DFT results

At the r²SCAN level, the (110) surface of BaZrO3 in I4/mcm shows a γ$_{surf}$ of 1.2 J/m2.

At the r²SCAN level, the (10$\bar{1}$) facet of monoclinic titanium tantalum carbide (Ti$_{4}$Ta$_{2}$C$_{5}$) in C2/m (Ta-terminated, with Ti$_{4}$C$_{5}$ beneath) shows a γ$_{surf}$ of 2.1 J/m2.

At the r²SCAN level, the (10$\bar{1}$7) facet of rhombohedral lithium yttrium sulfide (LiYS$_{2}$) in R$\bar{3}$m shows a γ$_{surf}$ of 0.5 J/m2.

At the r²SCAN level, the (10$\bar{1}$1) facet of rhombohedral indium titanium nitride (In$_{2}$Ti$_{5}$N$_{3}$) in R$\bar{3}$m shows a γ$_{surf}$ of 1.7 J/m2.

At the r²SCAN level, the (11$\bar{1}$) facet of monoclinic lithium dysprosium vanadium oxide (LiDy$_{2}$VO$_{6}$) in Pm (remark: may be polar) shows a γ$_{surf}$ of 0.9 J/m2.

According to r²SCAN, the (321) surface of PrH3 in Imm2 has a γ$_{surf}$ of 0.8 J/m2.

According to r2SCAN+U+rVV10, the (101) facet of monoclinic manganese titanium fluoride (Mn$_{2}$Ti$_{2}$F$_{15}$) in P2$_{1}$ has a γ$_{surf}$ of 0.2 J/m2.

According to GGA-PBEsol, the (110) facet of tetragonal Mn-Pd-Ga compound MnPd$_{3}$Ga$_{2}$ in P4/mmm (d$_{slab}$ = 4.4 Å) has a γ$_{surf}$ of 1.2 J/m2.

At the r²SCAN level, the (011) facet of orthorhombic Sc-Pd-Zn compound ScPdZn in Cmcm shows a γ$_{surf}$ of 1.4 J/m2.

According to r2SCAN+D3(BJ)+SOC, the (10-10) surface of HgBi2 in P-3m1 (15.6 Å film) has a γ$_{surf}$ of 0.5 J/m2.

At the r2SCAN+rVV10 level, the (121) surface of CaAu2 in Imma shows a γ$_{surf}$ of 0.9 J/m2.

At the SCAN+rVV10 level, the (100) facet of orthorhombic magnesium mercury telluride (MgHgTe$_{2}$) in Pmn2$_{1}$ (d$_{slab}$ = 4.6 Å) (remark: doubtful: it includes the strain energy of another functional's geometry) shows a γ$_{surf}$ of 0.3 J/m2.